First-principles data

Crystal & Symmetry & Theory & Remark & Highest zone-center phonon [cm-1] \\
\hline
LiBeF$_{3}$ & Fmmm & r²SCAN+rVV10 & without LO-TO splitting & 991 \\